PBEsol run on Br1 Cl1 H2 K4 [P2/m, no. 10], neutral fluorine in an interstitial position (F_i), 32-atom simulation cell (remark: doubtful: the result may have an error that comes from the set-up or the analysis) finished: largest on-site spin moment = 0.024 Bohr magnetons
r2SCAN run on Sb2 Sc3 Se1 [Immm, no. 71] finished: Fermi-level DOS projected onto Sc 3d orbitals (per eV per Sc atom) = 0.62, Fermi-level DOS projected onto Sb 5s orbitals (per eV per Sb atom) = 0.003, Fermi-level DOS projected onto Sb 5p orbitals (per eV per Sb atom) = 0.084, Fermi-level DOS projected onto Se 4p orbitals (per eV per Se atom) = 0.043
HSE06 run on Ba2 Ga1 Te5 Y1 [Cmc2_1, no. 36], magnesium substitutional on yttrium (Mg_Y) (remark: further charges may be stable) finished: (1+/1-) thermodynamic transition level above the valence band edge = 0.21 eV, (1+/1-) thermodynamic transition level below the conduction band edge = 0.87 eV
r2SCAN+U run on Cr1 Ga1 Nb1 O6 [P4_2nm, no. 102] finished: average QTAIM charge of Ga = 2.05 e, average QTAIM charge of Cr = 2.12 e, average QTAIM charge of Nb = 2.92 e, average QTAIM charge of O = -1.18 e
PET-OMat-S (machine-learned potential) run on Ga1 La1 Ni2 [R-3m, no. 166] finished: C44 = 20.40 GPa, ν_VRH = 0.328, polycrystalline longitudinal elastic wave velocity v_l = 4.084 km/s, transverse sound velocity v_t of the polycrystalline aggregate = 2.068 km/s, elastic-constant Debye temperature T_D = 261.8 K
BEEF-vdW run on Hg2 Se1 Te5 Zn4 [P3m1, no. 156] finished: ΔE_f = -0.33 eV/atom
PBEsol run on ErSnTe [P4/nmm] finished: theoretical density = 8.70 g/cc, formation energy ΔE_cp relative to the most competing phases = -1 meV/atom, density of states at the Fermi level = 0.48 per eV per atom
PBEsol+SOC run on AgIr2CuAl4 [P4mm] finished: DOS within ~0.2 eV of E_F = 0.271 states/eV per atom
r2SCAN run on Cl2 F2 Na2 Zn1 [C2/m, no. 12] finished: b-axis hole effective mass = 0.56 mₑ, effective mass of holes at an angle of 6° to [10−1] = 4.9 mₑ, m_h* (26° from c*) = 13 mₑ
r2SCAN run on Bi1 K1 O6 Sn2 [R3, no. 146] finished: average volume per atom = 13.6 Å³/atom
r2SCAN+rVV10 run on C7H3KN2O6 [C2/c, no. 15] finished: frequency of the highest phonon mode = 3221 cm^-1, highest longitudinal-optic mode frequency at the Brillouin zone centre = 3221 cm^-1
r2SCAN+rVV10 run on Bi2 Rb4 Zn1 [R-3m, no. 166] finished: ab-plane effective electron mass = 0.24 mₑ, electron mass parallel to the c-axis = 0.20 mₑ